InAlN2 (P3m1), -0.5% biaxial strain in the (11-20) plane by PBEsol → energy relative to the unstrained cell 0.653 meV/atom, mean in-plane stress, positive in tension -1.568 GPa
Ti2CoNi2Ga (P-3m1) by r2SCAN → formation energy -0.50 eV/atom
CaSb2F12 (C2) by r²SCAN+rVV10 → calculated least direct gap 5.80 eV, calculated band gap with spin-orbit coupling 5.72 eV
K2VI4Br2 (C2/m) by HSE06 → calculated band gap 1.08 eV
Zn2AlO2N (Cmc21) by r2SCAN (remark: signs depend on the cell's orientation) → piezoelectric stress coefficient (e15) 0.42 C/m², piezoelectric stress coefficient (e24) 0.39 C/m², piezoelectric stress coefficient (e31) 0.75 C/m², piezoelectric stress coefficient (e32) 0.68 C/m², piezoelectric stress coefficient (e33) -0.86 C/m²
indium orthovanadate (InVO4) (I41/a) by BEEF-vdW → calculated band gap 1.58 eV
P21/c As2Se3(010) on Pnma LaYO3(001) by r²SCAN+rVV10 → work of separation 0.66 J/m², shortest distance across 1.76 Å, interface dipole 0.46 eV
K2Cu(C2O4)2·4H2O (P21/c) by r²SCAN+rVV10 → hole mass (at 4° from c) 42 m_e
Mn4NiAuN2 (P-6m2) by r²SCAN + spin-orbit coupling → orbital moments (spins along a, Ni) 0.026 μB, orbital moments (spins along a, Au) 0.015 μB, orbital moments (spins along c, Ni) 0.035 μB, orbital moments (spins along c, Au) 0.002 μB
Y6PtS5 (C2/m) by r2SCAN → unscreened plasma energy of free electrons 1.97 eV, least unscreened plasma energy over polarisations 1.81 eV, plasmonic quality −ε1/ε2 at 633 nm 0.53, sunlight absorbed by an opaque piece 48 %, daylight through a 10 nm film 51 %, mean interband ε2 from 800 to 2500 nm 31
MgPtTe2 (Immm) by r²SCAN+rVV10 → elastic constant (C11) 139 GPa, elastic constant (C12) 0.9 GPa, elastic constant (C13) 17.2 GPa, elastic constant (C22) 90.5 GPa, elastic constant (C23) 8.8 GPa, elastic constant (C33) 30.3 GPa
B2 YIr (Pm-3m) by r²SCAN+D3 (remark: in its own antiferromagnetic order) → net magnetic moment 0.00 μB/atom
CuSnF6 (I4/m) by optB88-vdW (remark: doubtful: it includes the strain energy of another functional's geometry) → formation energy -2.10 eV/atom
Zr4NbRh3 (P4/mmm) by r2SCAN → interband ε2 (3 eV) 14, interband ε2 (5 eV) 12
cerium orthoniobate (CeNbO4) (I41/a) by r²SCAN+U shifted to the HSE06 gap → onset of direct absorption at 1 per μm 3.37 eV, calculated onset above band gap 0.13 eV, onset of direct absorption at 10 per μm 6.47 eV, direct absorption at 589 nm 0.00 per μm, efficiency of an ideal solar cell 0.5 μm thick by direct absorption 1.5 %
Sc2V2Ge2N (I4/mmm), neutral vacancy on the Ge sublattice, 35-atom cell by r2SCAN → mean outward shift of the defect site's first shell of neighbours 0.112 Å, largest shift of a host atom 0.245 Å